* Ag₃TiF₇ (space group R3m), electrons as charge carriers: r2SCAN with spin–orbit coupling Seebeck coefficient at 300 K (doping 1e+18 per cm³) -449 μV/K, Seebeck coefficient at 300 K (doping 1e+19 per cm³) -255 μV/K, Seebeck coefficient at 300 K (doping 1e+20 per cm³) -94 μV/K, Seebeck coefficient at 300 K (doping 1e+21 per cm³) -20 μV/K
* Sr2CuZn2P3 (space group P63/mmc), electrons: r2SCAN with spin–orbit coupling (remark: The undoped crystal's own electrons and holes change the coefficient by 10 μV/K or more up to 10¹⁹ per cm³ at 600 K and up to 10²⁰ at 900 K, and the second set's often at heavier doping and lower temperature too. Those values, of which some even have their sign reversed, hang on the gap, and on giving electrons and holes the same relaxation time. r2SCAN usually makes a gap too narrow. HSE06 gives these bands a gap of 0.81 eV) Seebeck coefficient at 300 K (doping 1e+18 per cm³) -524 μV/K, Seebeck coefficient at 300 K (doping 1e+19 per cm³) -330 μV/K, Seebeck coefficient at 300 K (doping 1e+20 per cm³) -158 μV/K, Seebeck coefficient at 300 K (doping 1e+21 per cm³) -64 μV/K
* CaY₂F₈ (space group Fmm2), electrons as charge carriers: r2SCAN with spin–orbit coupling Seebeck coefficient at 300 K (doping 1e+18 per cm³) -435 μV/K, Seebeck coefficient at 300 K (doping 1e+19 per cm³) -242 μV/K, Seebeck coefficient at 300 K (doping 1e+20 per cm³) -86 μV/K, Seebeck coefficient at 300 K (doping 1e+21 per cm³) -24 μV/K
* Zn2SnO4 (space group P4122), electrons: r2SCAN with spin–orbit coupling Seebeck coefficient at 300 K (doping 1e+18 per cm³) -313 μV/K, Seebeck coefficient at 300 K (doping 1e+19 per cm³) -135 μV/K, Seebeck coefficient at 300 K (doping 1e+20 per cm³) -36 μV/K
* CaGe(BO₃)₂ (space group R-3), electrons as charge carriers: r2SCAN with spin–orbit coupling Seebeck coefficient at 300 K (doping 1e+18 per cm³) -562 μV/K, Seebeck coefficient at 300 K (doping 1e+19 per cm³) -366 μV/K, Seebeck coefficient at 300 K (doping 1e+20 per cm³) -186 μV/K, Seebeck coefficient at 300 K (doping 1e+21 per cm³) -50 μV/K
* Li₅TaO₅ (space group C2/m), p-type transport: HSE06 with spin–orbit coupling Seebeck coefficient at 300 K (doping 1e+18 per cm³) 728 μV/K, Seebeck coefficient at 300 K (doping 1e+19 per cm³) 530 μV/K, Seebeck coefficient at 300 K (doping 1e+20 per cm³) 333 μV/K, Seebeck coefficient at 300 K (doping 1e+21 per cm³) 150 μV/K
* HfV2O7 (space group Pa-3), electrons: r2SCAN with spin–orbit coupling Seebeck coefficient at 300 K (doping 1e+18 per cm³) -588 μV/K, Seebeck coefficient at 300 K (doping 1e+19 per cm³) -391 μV/K, Seebeck coefficient at 300 K (doping 1e+20 per cm³) -202 μV/K, Seebeck coefficient at 300 K (doping 1e+21 per cm³) -65 μV/K
* YAsSe (space group Pnma), p-type transport: HSE06 with spin–orbit coupling Seebeck coefficient at 300 K (doping 1e+18 per cm³) 48 μV/K, Seebeck coefficient at 300 K (doping 1e+19 per cm³) 150 μV/K, Seebeck coefficient at 300 K (doping 1e+20 per cm³) 27 μV/K